Computed values

Formula; Space group; Case; Functional; Remark; Result
Ca (001)/HfSi (210) (FeB type) stack; -; -; r2SCAN+rVV10; this method failed its lab check; "ideal work of separation (W_sep) 1.62 J/m^2; work of adhesion (lesser of the work of separation and twice the metal surface energy) 1.10 J/m^2; Young–Dupré contact angle 0 °"
baddeleyite (ZrO2); -; -; r²SCAN; -; "CBM shift per unit temperature at 300 K excluding lattice expansion -0.12 meV/K; CBM ZPR (fixed lattice) -219 meV; fixed-lattice ΔE_CBM(300 K) -229 meV"
Hf3Tc2In; P4/mmm; -; r²SCAN; -; "rigidity modulus 75 GPa; Young's modulus (Y) 192 GPa"
SmLuS3; Cmcm; -; r²SCAN; 4f levels left out; "energy above the ground-state hull 0.0 meV/atom; ρ 6.21 g/cm3"
Sr2LaSbO6; P21/c; -; r²SCAN; -; "Fröhlich α (electrons) 2.74; electron polaron binding energy 165 meV; effective mass of the electron polaron 1.2 m₀; effective LO phonon energy ħω_LO 58 meV"
BaTi0.25Hf0.75O3/Ag0.5K0.5TaO3 heterojunction on NdScO3(001); -; -; a dielectric-dependent hybrid+SOC; this method failed a lab check: barrier for electrons; CBM of Ag0.5K0.5TaO3 relative to BaTi0.25Hf0.75O3 -0.535 eV
Nb5Ru3; P4/mmm; neutral Nb-on-Ru antisite (Nb_Ru) (site 1 of 2), 32 atoms/cell; r2SCAN+rVV10; -; electronic DOS in a window of about ±0.4 eV centered on the Fermi energy 0.963 states/eV per atom
CsCo2InCl8; R-3; -; r2SCAN+U+rVV10; -; m* of holes parallel to the (001) plane 5.2 m₀
InAl3P3Sb; Pmm2; (001) in-plane biaxial strain of +3%, no out-of-plane cell relaxation; PET-OMAD-S (machine-learned potential); -; lowest optical-branch frequency at the BZ center (negative for an imaginary mode) 63.25 cm-1
Cs2Pm2HfTe6; C2/m; -; r2SCAN+rVV10 shifted to the HSE06 gap; -; "n(0) 2.61; ε∞ 6.80; n at 589 nm 3.27; Δn (long-wavelength limit) 0.283; optical anisotropy Δn (589 nm) 0.858; E_onset (direct absorption, α = 1/μm) 2.22 eV"
TiWAs2; P-6m2; (20-21) surface plane; PBEsol; -; surface energy 1.93 J/m^2
PrErH2Cl4; P-6m2; Zr-for-Er substitution (Zr_Er), in equilibrium with the host's decomposition products; r2SCAN+rVV10 with HSE06 band edges; -; "energy of formation for net charge +1 with the electron chemical potential at the VBM -1.08 eV; energy of formation for net charge 0 with the electron chemical potential at the VBM 2.42 eV"
BaPd2Au; R-3m; (10-10) surface, 8.0 Å film; r2SCAN+SOC; -; electronic DOS in a window of about ±0.2 eV centered on the Fermi energy 0.433 states/eV per atom
fcc Al (110)/bcc Ta (110); -; -; r2SCAN+rVV10; -; "separation work 3.88 J/m^2; shortest film–substrate distance 2.69 Å; contact potential difference Φ(Al) − Φ(Ta) -0.687 eV"
Y5Pb3; P63/mcm; -; r²SCAN; the magnetic order is undecided; "maximum local moment m_max 0.05 Bohr magnetons; magnetisation μ0M 0.02 T; absolute spin polarisation at the Fermi level 2 %; energetic preference for ferromagnetism over the lowest-lying alternative ordering 0.0 meV per magnetic atom"
Y6PtSb2; P-62m; -; r2SCAN+rVV10; -; density of states at the Fermi level with spin-orbit coupling 0.58 per eV per atom